Simulation summary

Task: estimate the r2SCAN meta-GGA result for CaZn₉In₂ (No. 166).
Answer: worst-axis ρ0λ 14.8 ×10⁻¹⁶ Ω m²